Calculated properties

* HfAg2Cs2S4 (space group No. 21): r2SCAN+rVV10 volume per atom 28 Å^3/atom
* Mo7MnCa2Sr5NaO32 (space group No. 81): r2SCAN+rVV10 mass density 4.47 g/cm3, signed distance to the hull of all other phases (positive above) 24 meV/atom
* Ag6Pd2Sn3Sb (space group Pmm2): hybrid DFT (HSE06) volume per atom 22 Å^3/atom
* GeF3 (space group No. 148): DFT (r2SCAN) bandgap pressure coefficient αP 76.1 meV/GPa, calculated dE_g/d ln V -1.41 eV, calculated rate of change of the minimum vertical gap with the natural logarithm of volume -0.23 eV, inverse volume compressibility 18.5 GPa
* TaLaN3 (space group No. 14): DFT (r2SCAN) mass density 8.79 g/cm3, signed distance to the hull of all other phases (positive above) 59 meV/atom, atomization energy per atom 6.62 eV atom⁻¹
* C6H6BrClKNO3S (space group P21/c): r2SCAN+rVV10 B/G ratio 2.43, speed of sound (longitudinal) 3.40 km/s, transverse speed of sound 1.75 km/s, average sound speed v_avg 1.96 km/s, Debye temperature TD 251 K, minimum phonon thermal conductivity 0.71 W/m-K
* Li3CaPt2SnBi (space group P-4m2): r2SCAN, for the best-conducting or the mean polarisation (remark: above a zero of ε1 at 1.82 eV that is too damped to count) energy of the first plasmon for the polarisation of highest conductivity or averaged over polarisations 12.64 eV
* CaTeO3 (space group No. 4): Meep, on r2SCAN with the gap of HSE06 flat-lens zone efficiency η under 532 nm illumination 18.9 %
* BaSiAs2 (space group No. 122), T = 600 K: r2SCAN+rVV10 ω at 50% κph accumulation (100 nm grains) 53 cm^-1, ω at 90% κph accumulation (100 nm grains) 155 cm^-1
* CoSb2O6 (space group P42/mnm), (001) surface, ending in CoO2 over SbO2, from the bulk band edges: r2SCAN+U surface IP 6.5 eV
* Nd3SbO7 (space group No. 63): DFT (r2SCAN) stiffness coefficient c11 278 GPa, stiffness coefficient c12 99.8 GPa, stiffness coefficient c13 126 GPa, stiffness coefficient c22 201 GPa, stiffness coefficient c23 57.7 GPa, stiffness coefficient c33 265 GPa
* PuRu (space group Pm-3m), +2.4% uniaxial strain along [110]: DFT (r2SCAN) (remark: doubtful) magnetic moment per atom 2.1 μ_B/atom
* SnCu2Cl6, neutral vacancy on the Cu sublattice (V_Cu) in a sheet, 36 atoms/cell: DFT (LDA) net μ_spin per cell 1 μB, largest on-site spin moment 0.170 μB
* Al2ZnY3 (space group No. 123): r2SCAN+SOC calculated energy gap 0.0 eV
* NbK2Br6 (space group No. 139): r2SCAN+rVV10 magnetic moment per atom 0.1 μ_B/atom
* WGd6O12 (space group No. 148): Boltzmann equation in r2SCAN (remark: without scattering by spins) anisotropy factor κ_lat(max)/κ_lat(min) at T = 300 K from the BTE with the r2SCAN meta-GGA 1.29, minimum principal component of κph(300 K) from the BTE at the r²SCAN level 3.65 W/m-K, isotropic average of the lattice thermal conductivity at 300 K at the r2SCAN level 4 W/m-K
* amorphous Si10As6Te62.2Se21.8: a learned potential ρ 4.951 g/cm3, total atom concentration 28.706 atoms/nm³, average coordination 2.443
* GaAsSeS3 (space group P1), at 300 K: r2SCAN+rVV10 κL along a 3.2 W/m-K, κph ∥ b 3.3 W/m-K, lattice thermal conductivity κl in the c direction 4.3 W/m-K
* K3Np(PO4)2 (space group P21/m): r2SCAN+U ΔE_hull 0.0 meV/atom, mass density 4.47 g/cm3
* Si (110) [Fd-3m] on AlP (110) [F-43m]: r2SCAN+rVV10 with dielectric-dependent hybrid r2SCAN band edges VBM of Si relative to AlP 1.27 eV [measured: the interface of AlP with Si: valence band offset = 1.35 eV (Si's edge is the higher)]
* HgCdPd4Te12 (space group P-1): r2SCAN+rVV10 mass density 8.09 g/cm3, signed distance to the hull of all other phases (positive above) 47 meV/atom, atomization energy per atom 3.03 eV atom⁻¹, total DOS at the Fermi energy 0.39 per eV per atom
* InMg2CuSe4 (space group No. 8), holes in the valence band: HSE06 with spin–orbit coupling thermoelectric power (TEP) at 300 K with doping of 1e+18 per cubic centimetre 554 μV K⁻¹, thermoelectric power (TEP) at 300 K with doping of 1e+19 per cubic centimetre 358 μV K⁻¹, thermoelectric power (TEP) at 300 K with doping of 1e+20 per cubic centimetre 175 μV K⁻¹, thermoelectric power (TEP) at 300 K with doping of 1e+21 per cubic centimetre 52 μV K⁻¹
* MoS2 (0001) [P63/mmc] covered by NbGe2 (0001) [P6222]: r2SCAN+rVV10 shortest interatomic distance across the interface 2.71 Å, interfacial dipole -0.468 eV
* Th2Cu3K3S7 (space group No. 63): r2SCAN shifted to the HSE06 gap long-wavelength refractive index 2.31, high-frequency dielectric constant ε∞ 5.35, index of refraction n for 589 nm light 2.45, long-wavelength refractive-index anisotropy 0.211, optical birefringence at 589 nm 0.273, direct absorption onset at α = 1 μm⁻¹ 2.89 eV
* SnPdLa (space group No. 189): PBEsol+DMFT at 600 K with a fixed double counting, paramagnetic PM-state E_gap (DMFT) 0.0 eV, DMFT mass enhancement 1/Z 1.01, γ per formula unit (DMFT) 2.2 mJ/(mol K²), largest instantaneous local magnetic moment along one axis from DMFT 0.74 μB, largest long-time local moment (z component, paramagnetic DMFT) 0.01 μB
* SnPtRhTi (space group No. 119): DFT (r2SCAN) Sn 5s orbital occupancy per atom 1.3, normalized first moment of the occupied Sn 5s projected density of states about EF -9.15 eV, Sn 5p orbital occupancy per atom 2.9, normalized first moment of the occupied Sn 5p projected density of states about EF -4.59 eV
* Ge3Si (space group P-4m2): DFT (r2SCAN) volume per atom 22 Å^3/atom
* WSc2O6 (space group No. 136), vacancy on the Sc sublattice (V_Sc), growth conditions giving the lowest defect formation energy: r2SCAN with HSE06 band edges formation energy (EF = Eg/2) 1.87 eV
* Pd2Ba3O7 (space group No. 139): DFT (r2SCAN) Drude plasma frequency 3.60 eV, RMS Fermi velocity 3.70 ×10⁵ m/s, figure of merit ρ0λ 17.9 ×10⁻¹⁶ Ω m², minimum plasma energy ħω_p 0.29 eV, largest principal plasma frequency 4.41 eV, ρ0λ along the best axis 12.0 ×10⁻¹⁶ Ω m²
* VPb2F8 (space group No. 12): r2SCAN+U volume per atom 16 Å^3/atom
* ZnSr2O2IBr (space group No. 107): r2SCAN+rVV10 shifted to the HSE06 gap long-wavelength refractive index 1.98, high-frequency dielectric constant ε∞ 3.93, index of refraction n for 589 nm light 2.03, long-wavelength refractive-index anisotropy 0.030, optical birefringence at 589 nm 0.037, Abbe's number 30
* Cd2TlBO3BrCl (space group No. 146): rSCAN calculated energy gap 3.1 eV